Within r2SCAN, Pd14PtV (P4/mmm) is found to have a formation energy of -0.1 eV/atom. Within HSE06, cubic caesium manganese chloride is found to have a formation energy of -1.8 eV/atom. As measured, CsMnCl3 (CsMnCl3-I, rhombohedral, R-3m) has a formation enthalpy of -228.8 kcal/mol (298 K, solution calorimetry).